Computed values

- AuIn2Pd2 (I4mm), lattice fixed to that of AuCu2In2: PBEsol+DMFT long-time d-shell moment in the paramagnet (maximum over sites) 0.015 μ_B, instantaneous d-shell moment (maximum over sites) 0.636 μ_B, m*/m_band 1.016
- Au3Mg2W (P4/mmm): r²SCAN+D3(BJ) average volume per atom 16.5 Å³/atom
- YMg5Pt6 (P2/m): r²SCAN Drude plasma energy ħΩ_p 5.67 eV, v_F,rms 9.35 ×10⁵ m/s, λ × ρ_0 15.0 ×10⁻¹⁶ Ω m², min. plasma freq. 4.67 eV, maximum plasma frequency 7.01 eV, product of bulk resistivity and mean free path (ρ_0λ) along the optimal axis 10.2 ×10⁻¹⁶ Ω m²
- IrPtScZn (F-43m): r²SCAN absorption cross section per unit volume of a small sphere in water from 400 to 700 nm 21 μm²/μm³, absorption cross section per unit volume of a small sphere in water from 700 to 1350 nm 3.8 μm²/μm³
- MgCdS2 (C2/m): r²SCAN + spin-orbit coupling spin-splitting energy ΔE (VB) 0.00 meV, spin-splitting parameter α of the valence band 0.00 eV Å, magnitude of the conduction-band spin splitting 0.00 meV, SOC-induced spin-splitting parameter α (conduction band) 0.00 eV Å
- Cu2InLiPd2 (Imm2), 1/1 superlattice: GGA-PBEsol formation energy from the elements -0.27 eV/atom
- AuSb (Cmcm): SOGGA (remark: doubtful: it relaxed to a cell whose proportions differ from the given one's by over 8%) DOS within ~0.2 eV of E_F 0.411 states/eV per atom, average Fermi velocity 8.614 10⁵ m/s, orientationally averaged unscreened plasma frequency 6.856 eV, (ρλ)_avg over directions 10.94 10⁻¹⁶ Ω m²
- K2LaO4Pu (P2/m): r²SCAN hole effective mass along b 12 m_0, effective mass of holes at 4° to the a-axis 35 m_0
- CuMgPtSn (F-43m): HSE minimum optical phonon frequency ω_min at the Γ point (imaginary modes negative) 74.38 cm-1
- spinel CdGa2O4 (Fd-3m): r²SCAN shear elastic modulus 59 GPa, elastic modulus (E) 159 GPa
- Ba2Pd4InBi3 (P-4m2): r²SCAN+rVV10 Pd–Bi nearest-neighbor distance 2.75 Å, Pd–In nearest-neighbor distance 2.77 Å, Ba–Pd nearest-neighbor distance 3.59 Å
- Li2HPO3·H2O (P21/c), calcium replacing lithium, Wyckoff position 4e at (0.19, 0.68, 0.61), chemical potentials fixed by the host's decomposition products: r²SCAN+rVV10 with HSE06 band edges ΔH_f (E_F = E_VBM + E_g/2) 1.80 eV
- AsCrO5Zn (Pnma): r²SCAN+U shear elastic modulus 40.4 GPa, elastic modulus (E) 103 GPa, Poisson coefficient 0.27, ρ 4.73 g/cm3, modulus of hydrostatic compression 56.3 GPa, A_U 3.4
- Al3C3Gd (P63/mmc), neutral carbon antisite on the aluminum site (3-fold site), 42-atom cell, chemical potentials of the pure elements: GGA-PBEsol E_f 4.03 eV
- BiCa2Mg2P2SbSr2 (Cm): r²SCAN average volume per atom 29.1 Å³/atom
- Ti3Nb2Rh (Cmmm): r²SCAN formation energy from the elements -0.28 eV/atom